DFT results

compound & space group & system & functional & result \\
\hline
Zr8C3Sb2N3 & P-3m1 & - & r²SCAN & hull distance 101 meV atom⁻¹; atomisation energy per atom 6.74 eV/atom; DOS at EF 0.41 per eV per atom; unrenormalized Sommerfeld coefficient γ0 15.4 mJ/(mol K²); D_calc 7.26 g cm⁻³; formation energy with SOC -1.253 eV/atom \\
monoclinic ordered Sr0.5Ca1.5Pd & No. 12 & - & r²SCAN+rVV10 & hull distance 41 meV atom⁻¹; atomisation energy per atom 3.37 eV/atom; DOS at EF 0.48 per eV per atom; unrenormalized Sommerfeld coefficient γ0 3.36 mJ/(mol K²); D_calc 3.68 g cm⁻³ \\
tetragonal AlCo3Ti2 & No. 123 & biaxial ε∥ = -2.25%, (001) plane & PBEsol+DMFT & Sommerfeld coefficient 25.008 mJ/(mol K²) \\
rhombohedral AuNi2Si4 & No. 166 & - & r²SCAN & hull distance 2 meV atom⁻¹; atomisation energy per atom 4.80 eV/atom; DOS at EF 0.20 per eV per atom; unrenormalized Sommerfeld coefficient γ0 3.22 mJ/(mol K²); D_calc 7.23 g cm⁻³; formation energy with SOC -0.324 eV/atom \\